Calculations on PbSn2ZnSe2S2 (P1) with sX-LDA (remark: doubtful: it includes the strain energy of another functional's geometry) yield a mixing energy relative to PbSn₂ZnS₄ and PbSn₂ZnSe₄ in the Cm structure of 4.665 meV atom⁻¹.